r2SCAN meta-GGA gives cubic Sc$_{2}$InS$_{4}$ (Fd-3m, No. 227) a reflection dip wavelength λ$_{dip}$ of 600 nm and a reflectivity at the dip of 12 %.
Boltzmann equation in r2SCAN+rVV10 predicts that tetragonal Ag$_{2}$HgGeTe$_{4}$ (I-4, No. 82) has a fractional contribution of intermode tunnelling to κ$_{ph}$ at T = 300 K from the phonon Boltzmann equation in r2SCAN of 24.34 %, a κ$_{L}$,max/κ$_{L}$,min at 300 K (r2SCAN, BTE) of 1.43, a r2SCAN BTE phonon thermal conductivity κ$_{ph}$ in the direction of poorest heat conduction at 300 K of 0.32 W/m·K, an average relative linewidth ⟨Γ/ω⟩ at 300 K from the r2SCAN phonon Boltzmann equation of 7.26 % and a direction-averaged lattice contribution to the thermal conductivity at 300 K from Boltzmann transport theory at the r2SCAN level of 0.41 W/m·K.